{"formula": "Tl2SeBr6", "sg": "Fm-3m", "xc": "DFT (LDA)", "volume of the conventional unit cell (36 atoms) [Å³]": 1024}
{"formula": "ordered CaHf0.125Ti0.875TeO6", "sg": "P312", "xc": "HSEsol", "volume of the conventional unit cell [Å³]": 907.9, "number of atoms in the cell": 72, "volume per atom [Å³]": 12.61}
{"formula": "ZnIn", "sg": "P6_3/mmc", "xc": "SCAN+rVV10", "volume of the conventional unit cell [Å³]": 81.36, "number of atoms in the cell": 4}
{"formula": "BeSe", "sg": "P-3m1", "xc": "rev-vdW-DF2", "volume of the conventional unit cell (4 atoms) [Å³]": 73.44}